Simulation summary

DFT-r2SCAN predicts that TiIr<sub>3</sub>Zn<sub>2</sub> in Cmmm has an unscreened plasma energy of the conduction electrons of 4.67 eV, a lowest bare plasma energy over all polarisations of 4.36 eV, a ħω of the lowest plasmon of 20.08 eV, a solar energy absorption of an opaque layer of 47 %, a T<sub>lum</sub> (film thickness 10 nm) of 20 % and a width of the hyperbolic region of 0.00 eV. DFT-r2SCAN gives Sc<sub>2</sub>(SeO<sub>4</sub>)<sub>3</sub> in P2<sub>1</sub>/c a d<sub>NN</sub>(Se–O) of 1.63 angstrom and a d<sub>NN</sub>(Sc–O) of 2.06 angstrom.